First-principles data

PBEsol+DMFT gives the orthorhombic ZrCoGe (100) surface (space group Pnma, no. 62) (film thickness 13.0 Å) a γ of 6.393 mJ/(mol K²). PBEsol+DMFT gives the hexagonal V3Se4 (0001) surface (space group P6_3/m, no. 176) (film thickness 5.0 Å) a γ of 32.578 mJ/(mol K²). DFT-r2SCAN gives rhombohedral BiRhS2 (space group R-3m, no. 166) an E_above_hull of 47 meV/atom, a cohesive energy of 3.88 eV atom⁻¹, a DOS(E_F) of 0.14 per eV per atom, a bare electronic specific heat coefficient γ of 1.36 mJ/(mol K²), a ρ of 7.15 g/cm3 and a heat of formation with spin-orbit effects included of -0.454 eV atom⁻¹. PBEsol+DMFT predicts that orthorhombic ReRu4Co3 (space group Cmm2, no. 35) (pressurized to 1.5 GPa) has a γ of 32.352 mJ/(mol K²). DFT-r2SCAN predicts that amorphous Fe69B18Al8Hf5 (remark: a learned potential made the glass) has a lattice vibrational entropy at 300 K of 3.02 k_B per atom and a zero-point energy of 48.7 meV/atom. DFT-PBEsol predicts that orthorhombic NbPdSi (space group Pnma, no. 62) has a lowest optical-branch frequency at the BZ center (negative for an imaginary mode) of 108.0 cm⁻¹, an average linear thermal expansion coefficient at 300 K of 7.632 ppm/K, a thermodynamic Grüneisen parameter γ_th at 300 K of 1.919, a C_p at 300 K of 69.21 J/(mol K) and a 298.15 K entropy of 83.13 J/(mol K). DFT-r2SCAN predicts that half-Heusler TiIrAs (space group F-43m, no. 216) has a lowest optical-branch frequency at the BZ center (negative for an imaginary mode) of 201.4 cm⁻¹, an average linear thermal expansion coefficient at 300 K of 6.503 ppm/K, a thermodynamic Grüneisen parameter γ_th at 300 K of 1.636, a C_p at 300 K of 69.45 J/(mol K) and a 298.15 K entropy of 87.36 J/(mol K). DFT-r2SCAN gives monoclinic La3RuPt (space group P2_1/c, no. 14) an E_above_hull of 30 meV/atom, a cohesive energy of 5.42 eV atom⁻¹, a DOS(E_F) of 0.83 per eV per atom, a bare electronic specific heat coefficient γ of 9.80 mJ/(mol K²), a ρ of 8.38 g/cm3 and a heat of formation with spin-orbit effects included of -0.656 eV atom⁻¹. PBEsol+DMFT predicts that cubic Ni2CoSn (space group F-43m, no. 216) has a γ of 14.160 mJ/(mol K²). DFT-r2SCAN gives hexagonal Gd5Pb3 (space group P6_3/mcm, no. 193) a vibrational entropy at 50 K of 83.2 J/(mol K), a vibrational entropy at 100 K of 190.4 J/(mol K), a vibrational entropy at 200 K of 319.2 J/(mol K), a vibrational entropy at 298 K of 396.8 J/(mol K), a vibrational entropy at 600 K of 535.2 J/(mol K) and a vibrational entropy at 1000 K of 636.8 J/(mol K). DFT-PBEsol predicts that trigonal Ti2N2S (space group P-3m1, no. 164) has a lowest optical-branch frequency at the BZ center (negative for an imaginary mode) of 158.1 cm⁻¹, an average linear thermal expansion coefficient at 300 K of 8.624 ppm/K, an α_⊥c(300 K) of 7.126 ppm/K, a linear thermal expansivity along c at 300 K of 11.62 ppm/K, a thermodynamic Grüneisen parameter γ_th at 300 K of 1.756 and a C_p at 300 K of 96.70 J/(mol K). DFT-r2SCAN gives NbVRh2 (space group P4/mmm) an E_above_hull of 11 meV/atom, a cohesive energy of 5.95 eV atom⁻¹, a DOS(E_F) of 0.56 per eV per atom, a bare electronic specific heat coefficient γ of 5.24 mJ/(mol K²) and a ρ of 9.94 g/cm3. r2SCAN+rVV10 predicts that orthorhombic La3AgN (space group Cmcm, no. 63) has an E_above_hull of 34 meV/atom, a cohesive energy of 4.87 eV atom⁻¹, a DOS(E_F) of 0.88 per eV per atom, a bare electronic specific heat coefficient γ of 10.40 mJ/(mol K²) and a ρ of 6.93 g/cm3. PBEsol+DMFT predicts that Ti2Ta2CoAl7 (space group Imm2) (-1.5% biaxial strain in the (001) plane) has a γ of 19.61 mJ/(mol K²). DFT-r2SCAN predicts that tetragonal Ru2HfAl (space group P4/mmm, no. 123) has an E_above_hull of 13 meV/atom, a cohesive energy of 6.43 eV atom⁻¹, a DOS(E_F) of 0.47 per eV per atom, a bare electronic specific heat coefficient γ of 4.44 mJ/(mol K²), a ρ of 11.19 g/cm3 and a heat of formation with spin-orbit effects included of -0.796 eV atom⁻¹. DFT-r2SCAN predicts that orthorhombic Ca2PdO4 (space group Pbam, no. 55) has a heat capacity at constant volume (50 K) of 12.6 J/(mol K), a heat capacity at constant volume (100 K) of 46.9 J/(mol K), a heat capacity at constant volume (200 K) of 106.4 J/(mol K), a heat capacity at constant volume (298 K) of 136.5 J/(mol K), a heat capacity at constant volume (600 K) of 163.8 J/(mol K) and a heat capacity at constant volume (1000 K) of 170.1 J/(mol K). PBEsol+DMFT gives rhombohedral TiVN2 (space group R-3m, no. 166) (under biaxial strain of -1.5% in the (0001) plane) a γ of 8.716 mJ/(mol K²). PBEsol+DMFT gives TaRh2 (space group Cmcm) a γ of 5.373 mJ/(mol K²). PBEsol+DMFT predicts that cubic RuPtP (space group F-43m, no. 216) (under biaxial strain of -1% in the (110) plane) has a γ of 2.532 mJ/(mol K²). DFT-r2SCAN predicts that rhombohedral CaAg4P2 (space group R-3m, no. 166) has an E_above_hull of 98 meV/atom, a cohesive energy of 3.22 eV atom⁻¹, a DOS(E_F) of 0.07 per eV per atom, a bare electronic specific heat coefficient γ of 1.26 mJ/(mol K²) and a ρ of 6.73 g/cm3. DFT-r2SCAN gives rhombohedral Zr3TaZn8 (space group R3m, no. 160) an E_above_hull of 27 meV/atom, a cohesive energy of 3.36 eV atom⁻¹, a DOS(E_F) of 0.39 per eV per atom, a bare electronic specific heat coefficient γ of 11.0 mJ/(mol K²), a ρ of 8.44 g/cm3 and a heat of formation with spin-orbit effects included of -0.294 eV atom⁻¹. PBEsol+DMFT predicts that HfZrNb2Ga2 (space group P4/nmm) has a γ of 12.804 mJ/(mol K²). r2SCAN+rVV10 gives amorphous S58As42 (remark: a learned potential made the glass) a lattice vibrational entropy at 300 K of 4.13 k_B per atom and a zero-point energy of 36.9 meV/atom. PET-OMat, harmonic, on a structure that the potential relaxed and DFT didn't gives orthorhombic Y2Mn2O5 (space group Pnnm, no. 58) a MLIP ratio of the top to the bottom of the first phonon gap (1 if gapless) of 1, a vibrational zero-point energy calculated with a machine learning force field of 52.9 meV/atom and a vibrational entropy at 298 K from a machine-learning potential of 206.1 J/(mol K).